First-principles data

## LaIn2Bi (space group P4/mmm)
Meep, on r2SCAN+rVV10 results
wire-grid polarizer extinction ratio at 193 nm: 10.0 dB
WGP transmission T (λ = 193 nm): 28 %